Computed values

Sr2FeAgO6 (R-3) / MS-PBEl / cell volume V (hexagonal axes): 376.0 Å³ / number of formula units Z: 3 / volume per atom: 12.53 Å³
LiCuGa2Se4 (No. 121) / BEEF-vdW / unit-cell volume: 375.5 Å³ / number of atoms in the cell: 16